Calculated properties

With r2SCAN+rVV10 with HSE06 band edges, we obtain for F incorporated on the S sublattice (F_S) in SiSeS (C2/m) a ZPL energy for electron capture by the +1 charge state of 2.00 eV and a classical energy barrier to non-radiative electron capture by the defect in charge state +1 of 0.04 eV.
Calculations on V on Mg's site in Mg2AsN3 (Cmc21) with r2SCAN with HSE06 band edges yield a ZPL energy for electron capture by the +2 charge state of 2.77 eV, a structural relaxation energy after a defect of charge +2 captures an electron of 0.70 eV, a mean energy of the phonons coupled to electron capture by a center of charge +2 of 78 meV, a lower bound on the Huang–Rhys factor S for electron capture in charge state +2 of 9.0, a classical energy barrier to non-radiative electron capture by the defect in charge state +2 of 1.53 eV and a PL peak position for radiative electron capture by the +2 charge state of 2.07 eV.
Calculations on F incorporated on the S sublattice (F_S) in I-Cu2WS4 with r2SCAN+rVV10 with HSE06 band edges yield a zero-phonon line (ZPL) for hole capture at q = 0 of 1.30 eV, a relaxation energy for hole capture in charge state 0 of 0.24 eV, a mean phonon energy ħω for hole capture at q = 0 of 30 meV, a S (Huang–Rhys, lower bound) for h⁺ capture at q = 0 of 8.0, a classical hole capture barrier (q = 0) of 1.16 eV and a vertical emission energy for radiative hole capture by the 0 state of 1.06 eV.
Calculations on a N vacancy (V_N) in CuC2N3 (Cmcm) (Wyckoff site 4c, atomic coordinates 0, 0.28, 0.25) with r2SCAN+rVV10 with HSE06 band edges yield a zero-phonon line (ZPL) for hole capture at q = 0 of 1.78 eV, a relaxation energy for hole capture in charge state 0 of 0.33 eV, a mean phonon energy ħω for hole capture at q = 0 of 150 meV, a classical hole capture barrier (q = 0) of 1.57 eV, a vertical emission energy for radiative hole capture by the 0 state of 1.45 eV and a full width at half maximum of the emission band at 300 K for hole capture at charge 0 of 0.53 eV.